Computed values

Q: What does vdW-DF-cx give for Br3Os2Th4 [P-3m1]?
A: The conventional cell volume (9 atoms) is 264.7 Å³ and the volume per atom is 29.41 Å³.

Q: What does HSE06 hybrid DFT give for MoRuV2 [P4/mmm]?
A: The unit cell volume is 54.27 Å³ and the number of formula units Z is 1.